DFT results

OFR2 predicts that SnZrSc (I4mm) (remark: doubtful: it relaxed to a cell whose proportions differ from the given one's by over 8%) has a unit cell volume of 133.1 Å³ and a number of atoms in the cell of 6.

DFT-HSE06 predicts that NbRh3 (P63/mmc) has a unit cell volume of 113.7 Å³, a number of formula units Z of 2 and a volume per atom of 14.21 Å³.

DFT-r2SCAN gives Cu2OsRe3S8 (I-42m) a unit cell volume (112 atoms) of 1866 Å³.

DFT-HSE06 predicts that KNaZn2Bi2 (P4mm) has a cell volume of 177.1 Å³ and a number of atoms in the cell of 6.

DFT-r2SCAN gives RbKBa3Fe4WO13 (P63mc) a cell volume V (46 atoms) of 698.7 Å³.

DFT-PBE gives WZrN2 (P-3m1) a cell volume (4 atoms) of 44.78 Å³ and a volume per atom of 11.19 Å³.

DFT-r2SCAN predicts that RuSb (Pnma) has a volume of the conventional unit cell of 148.0 Å³ and a number of atoms in the cell of 8.

LAK predicts that Nb2CAs MAX phase has a volume of the conventional unit cell (8 atoms) of 117.8 Å³ and a volume per atom of 14.72 Å³.